Simulation summary

[r²SCAN+U] CsBa2NpO5 (space group Immm): 5f orbital population per Np atom (occupied states) = 3.6, occupied Np 5f band centre relative to the VBM = -1.56 eV, 2p orbital population per O atom (occupied states) = 4.9, occupied O 2p band centre relative to the VBM = -2.65 eV
[r²SCAN+rVV10] CaYAuTe2Se (space group Cmcm): stiffness coefficient c11 = 93.9 GPa, stiffness coefficient c12 = 35.1 GPa, stiffness coefficient c13 = 28.5 GPa, stiffness coefficient c22 = 86.3 GPa, stiffness coefficient c23 = 37.1 GPa, stiffness coefficient c33 = 85.0 GPa
[HSE06, corrected for spin-orbit coupling] BaHgS2 (space group Pmc21): formation enthalpy = -1.3 eV atom⁻¹
[r²SCAN+rVV10] C12H13NO3 (space group P21): electron effective mass = 6.00 mₑ
[rVV10] MnPt2Al (space group Cmmm), biaxially strained by +1% in the (010) plane (remark: not the ground state): magnetization M = 1.1 μB/atom
[r²SCAN+rVV10] PtS2 (space group R-3m): stiffness coefficient c11 = 179 GPa, stiffness coefficient c12 = 57.5 GPa, stiffness coefficient c13 = 16.3 GPa, stiffness coefficient c33 = 35.9 GPa, stiffness coefficient c44 = 9.1 GPa, stiffness coefficient c14 = -1.8 GPa
[r2SCAN] Sr2AgAl3 (space group Cm): imaginary part of the dielectric constant due to interband transitions at 3 eV = 11, imaginary part of the dielectric constant due to interband transitions at 5 eV = 4.0
[r2SCAN] Mg3PtAl3Ge2 (space group P-62m): unscreened Drude plasma energy = 4.34 eV, lowest principal unscreened plasma frequency = 3.76 eV, position of the lowest plasmon resonance = 16.25 eV, solar absorptance αs (opaque) = 46 %, daylight transmittance of a 10 nm film = 14 %, spectral width of the indefinite-permittivity range = 0.00 eV
[HSE06] a-ZrO2, iron interstitial, mean across sites (remark: this method failed its lab check; a learned potential made the glass): effective Hubbard correlation energy U of the defect in the +3 charge state = 1.44 eV, effective Hubbard correlation energy U of the defect in the +2 charge state = 1.70 eV, effective Hubbard correlation energy U of the defect in the +1 charge state = 0.86 eV
[HSE06 with r²SCAN's spin-orbit shift] SnS2/WSSe heterobilayer: calculated band gap of WSSe = 1.90 eV, calculated band gap of SnS2 = 2.46 eV
[r2SCAN] SrRuRhAs2 (space group I-4m2): mean net atomic charge of Sr from Bader analysis = 1.45 e, mean net atomic charge of Ru from Bader analysis = -0.17 e, mean net atomic charge of Rh from Bader analysis = -0.36 e, mean net atomic charge of As from Bader analysis = -0.46 e
[r2SCAN] Pd9CuIn2 (space group P4/mmm): Drude plasma energy ħΩ_p = 3.85 eV, Fermi-surface rms average of vF = 3.30 ×10⁵ m/s, ρλ = 13.7 ×10⁻¹⁶ Ω m², minimum unscreened plasma frequency = 3.50 eV, maximum Drude plasma frequency = 4.02 eV, figure of merit ρλ along the optimal transport axis = 13.2 ×10⁻¹⁶ Ω m²